Al3GaP4 (Amm2) / HSE06 hybrid DFT / cell volume (16 atoms): 327.0 Å³
C4HfZr4 (P-1) / r2SCAN meta-GGA / cell volume (Z = 2): 260.1 Å³ / volume per atom: 14.45 Å³